DFT results

According to LDA, Ta$_5$Al$_3$C in P6$_3$/mcm (compare: mixture) has a theoretical LDA band gap of 0.00 eV.